Calculated properties

DFT-r2SCAN gives Ta4ZnGeC2 (P-6m2) a real part of the dielectric function at 633 nm of 0.98 and an imaginary part of the dielectric function at 633 nm of 17.